DFT results

[DFT-PBEsol] CaCu3Ga in I4mm: volume of the conventional unit cell = 166.1 Å³, number of atoms in the cell = 10
[r2SCAN+U] Ca2Fe2O5 in Pmc21: unit cell volume = 227.3 Å³, number of formula units Z = 2
[r2SCAN+rVV10] Ca2LaP2 in R-3m: cell volume (hexagonal axes) = 485.6 Å³, number of formula units Z = 3
[LAK] La2LuAlO6 in C2/m: unit cell volume = 262.0 Å³, number of formula units Z = 2, volume per atom = 13.10 Å³